DFT results

## C15 W2Zr, biaxially strained by +1% in the (110) plane, cell otherwise fixed
PBEsol results
electron-phonon coupling constant λ: 0.220
electrons' mean free path at 300 K: 13.79 nm

## rock-salt scandium monoselenide, +1.5% [110] uniaxial strain
PBEsol results
remark: doubtful
electron-phonon coupling constant λ: 1.153
electrons' mean free path at 300 K: 1.949 nm

## B2 GaRu
r2SCAN results
electron-phonon coupling constant λ: 0.495
electrons' mean free path at 300 K: 5.932 nm

## B2 ruthenium monoaluminide (Pm-3m)
PBEsol results
electron-phonon coupling constant λ: 0.369
electrons' mean free path at 300 K: 8.795 nm

## B32 ZnLi, strained +1.8% in shear between [001] and [110]
PBEsol results
electron-phonon coupling constant λ: 0.424
electrons' mean free path at 300 K: 11.85 nm

## CsCl-type LaMg
PBEsol results
remark: doubtful
electron-phonon coupling constant λ: 0.514

## RhMg (Pm-3m), on the lattice of RhAl
PBEsol results
electron-phonon coupling constant λ: 0.156
electrons' mean free path at 300 K: 20.93 nm

## rock-salt lanthanum monosulphide
PBEsol results
remark: doubtful: the k-mesh, or the interpolation on it, may be too coarse
electron-phonon coupling constant λ: 0.349

## cubic nickel(I) iodide (NiI) (Fm-3m)
PBEsol results
remark: doubtful
electron-phonon coupling constant λ: 0.457

## cubic MoNb (Pm-3m)
r2SCAN results
electron-phonon coupling constant λ: 0.289
electrons' mean free path at 300 K: 15.45 nm

## B2 CuPd (Pm-3m), at 20 GPa
PBEsol results
electron-phonon coupling constant λ: 0.109
electrons' mean free path at 300 K: 30.07 nm

## copper (Cu), at 16 GPa
PBEsol results
electron-phonon coupling constant λ: 0.102
electrons' mean free path at 300 K: 47.38 nm
experiment: Cu (Fm-3m) at ambient pressure: electron–phonon coupling constant = 0.13 (tunnelling)